Computed values

PBEsol predicts that Pd3Cd [Pm-3m] has a volume of 15.5 A^3/atom.
r2SCAN+SOC gives tetragonal BaAg2Si2 [I4/mmm] (under biaxial strain of -2% in the (110) plane) a volume of 21.3 A^3/atom.
r2SCAN gives tetragonal MoPt9Cu2 [P4/mmm] a volume of 14.7 A^3/atom.
HSE12s gives rhombohedral LaLiSTe [R-3m] (under biaxial strain of -0.75% in the (10-10) plane) a volume of 27.5 A^3/atom.
r2SCAN predicts that tetragonal ordered Ta0.5Nb0.5Pd [P4/mmm] has a volume of 16.1 A^3/atom.
AM05 gives tetragonal Hf2ZrGeO8 [I-4] a volume of 10.7 A^3/atom.
r2SCAN predicts that BaSrCu4V4O16 [I-42d] has a volume of 12.6 A^3/atom.
r2SCAN+D3(BJ)-ATM predicts that rhombohedral In7PAs6 [R3m] (pressurized to 8 GPa) has a volume of 25.0 A^3/atom.